First-principles data

HSE predicts that Ba2Ni2Pt in P-3m1 has a volume of the unit cell of 150.0 Å³ and a number of atoms in the cell of 5.